Simulation summary

| Crystal | Space group | Method | Result |
|---|---|---|---|
| Pb3Si2O7 | R-3c | r2SCAN | computed least direct gap 3.11 eV |
| Ba$_{2}$HfOS$_{3}$ | Immm | HSE06 | computed least direct gap 2.64 eV; computed band gap with spin-orbit coupling 2.61 eV; computed least direct gap with spin-orbit coupling 2.61 eV |
| BaVF$_{7}$ | P2$_{1}$/m | HSE06 | computed least direct gap 4.35 eV; computed band gap with spin-orbit coupling 4.30 eV |
| MgSO4·H2O | C2/c | HSE06 | computed least direct gap 7.67 eV; computed band gap with spin-orbit coupling 7.67 eV |